Calculated properties

ZnY6Ge2S14 in P3
functional: hybrid DFT (HSE06)
calculated Eg: 3.04 eV